ScTiCu₄GaAl (No. 123) by r²SCAN -> real relative permittivity (n² − k²) at 633 nm 0.42, ε2 at 633 nm 13
AuInBi (No. 12) by r2SCAN+rVV10 -> real relative permittivity (n² − k²) at 633 nm -22, ε2 at 633 nm 24
Ni₃Rh₂ (No. 139) by r²SCAN -> real relative permittivity (n² − k²) at 633 nm -21, ε2 at 633 nm 28
Ru₃Ir (No. 194) by r²SCAN -> real relative permittivity (n² − k²) at 633 nm 9.2, ε2 at 633 nm 47